Calculated properties

AlGa2Pd2(11-20) [#164], 8.4 Å slab
functional: PBEsol
remark: doubtful
density of states within about 0.2 eV of the Fermi level: 0.410 states/eV per atom

LiAlSe2 [P-3m1]
functional: PET-OMAD-S (machine-learned potential)
lowest optical phonon at the zone centre (negative if imaginary): 128.8 cm⁻¹

V5IrTe12 [#8]
functional: r2SCAN+rVV10
states at the Fermi level: 0.34 per eV per atom

amorphous HfSiO4, Ti on Si's site, mean over sites
functional: HSE06
remark: this method failed its lab check; a learned potential made the glass
transition level above valence band (0/-1): 4.80 eV
transition level below conduction band (0/-1): 1.14 eV
transition level above valence band (-1/-2): 5.32 eV
transition level below conduction band (-1/-2): 0.62 eV
transition level above valence band (0/-2): 5.06 eV
transition level below conduction band (0/-2): 0.88 eV

CaAg2Bi2 [P4/nmm], (001) surface
functional: r2SCAN
remark: on (001), N next to Ag and Ca, H to Bi and Ca
barrier to splitting gaseous NH3 in r2SCAN: 1.43 eV
barrier to splitting adsorbed NH3 in r2SCAN: 1.80 eV
transition-state energy for splitting NH3 in r2SCAN: 1.428 eV
energy of NH3's fragments side by side in r2SCAN: 1.32 eV

Ta2PtSe2S4 [C2/m]
functional: r2SCAN+rVV10
remark: metallic, and in good metals electrons carry most of the heat
bulk over shear modulus: 1.81
longitudinal sound speed: 3.23 km/s
transverse sound speed: 1.82 km/s
mean sound speed: 2.03 km/s
Debye temperature: 221 K
minimum lattice thermal conductivity: 0.51 W/(m K)

Ge2PbCl7F [Cm]
functional: r2SCAN+rVV10
mean distance from the Pb site to its first shell of neighbours: 2.386 Å

K5InSe4 [Pmn21]
functional: Boltzmann equation in r2SCAN+rVV10
share of the lattice thermal conductivity that is tunnelling between modes in r2SCAN with dispersion forces at 300 K: 24 %
ratio of the best direction's lattice thermal conductivity to the worst's at 300 K by the Boltzmann equation in r2SCAN: 2.32
lattice thermal conductivity in its worst direction at 300 K by the Boltzmann equation in r2SCAN: 0.39 W/(m K)
mean width of the phonons, as a share of their frequency, in r2SCAN with dispersion forces at 300 K: 4.3 %
mean lattice thermal conductivity at 300 K by the Boltzmann equation in r2SCAN: 0.63 W/(m K)

NiO [#225], temperature: 300, grain: 20
functional: HSE06
share of the heat-carrying phonons' scattering that is by four-phonon collisions at 300 K by the Boltzmann equation in HSE06: 10.1 %
free path beyond which half of the heat is carried at 300 K by the Boltzmann equation in HSE06: 165.4 nm

Zr-Al-Si-O glass (cation ratio Zr:Al:Si = 75:13:12)
functional: r2SCAN+rVV10
remark: a learned potential made the glass
density: 4.93 g/cm³

AlAgY3 [#63]
functional: r2SCAN
resistivity times mean free path along worst axis: 59.8 ×10⁻¹⁶ Ω m²

RhTaSi [#62]
functional: HSE06 + SOC
undoped Seebeck coefficient (c, 300 K): 10 μV/K
undoped Seebeck coefficient (c, 600 K): 7 μV/K
undoped Seebeck coefficient (c, 900 K): 3 μV/K

PaPbF6 [#225]
functional: r2SCAN
field gradient Vzz (Pb): 0.00 ×10²¹ V/m²
field gradient Vzz (Pa): 0.00 ×10²¹ V/m²
field gradient Vzz (F): 4.29 ×10²¹ V/m²
field gradient's asymmetry (F): 0.00

Sc6Ge2TeS3 [C2/m]
functional: r2SCAN
states at the Fermi level: 0.30 per eV per atom

LaIr [Pnma]
functional: r2SCAN
reflectance (450 nm): 61 %
reflectance (550 nm): 61 %
reflectance (633 nm): 62 %
reflectance (650 nm): 62 %

Fe4Cu3HoO12 [#204]
functional: HSE06
remark: 4f moments left out
sizes of the largest moments within atomic spheres (Fe): 3.97 μB

VRb3Cs3I8 [#166]
functional: r2SCAN+U+rVV10
field gradient Vzz (Cs): 5.70 ×10²¹ V/m²
field gradient's asymmetry (Cs): 0.95
quadrupole coupling size (Cs): 0.473 MHz
highest NQR line (Cs): 0.091 MHz
field gradient Vzz (Rb): 2.88 ×10²¹ V/m²
field gradient's asymmetry (Rb): 0.49

Ga2Ti4Zr [#65]
functional: r2SCAN
largest spin moment within a sphere: 0.65 μB

VMoS3Te [#156], Sb replacing Mo (3-fold site), 1 in every 6 substituted
functional: rVV10
density of states within about 0.4 eV of the Fermi level: 0.460 states/eV per atom
spin polarisation near the Fermi level: -21.60 %
net spin moment of the cell: 4.521 μB
largest spin moment on one atom: 0.757 μB

InLi4F7 [#2]
functional: the RPA on formation and cohesion (on r2SCAN's orbitals)
cohesive energy by the RPA: 4.03 eV per atom

ZnC2O4 [P21/c], electrons
functional: HSE06 + SOC
Seebeck coefficient at 300 K (doping 1e+18 per cm³): -743 μV/K
Seebeck coefficient at 300 K (doping 1e+19 per cm³): -544 μV/K
Seebeck coefficient at 300 K (doping 1e+20 per cm³): -348 μV/K
Seebeck coefficient at 300 K (doping 1e+21 per cm³): -161 μV/K

La3In on a Ge (110) substrate
functional: r2SCAN with HSE06 band edges
remark: this method failed its lab check
electron barrier: 0.60 eV
hole barrier: 0.05 eV

Cu3Y2Ca(100) [#123], terminated by a half-occupied layer of Cu over CaY2
functional: r2SCAN
tensile surface stress averaged over directions: 0.5 N/m

SnNpNa2O6 [#14]
functional: r2SCAN
mean electron effective mass: 2.20 electron masses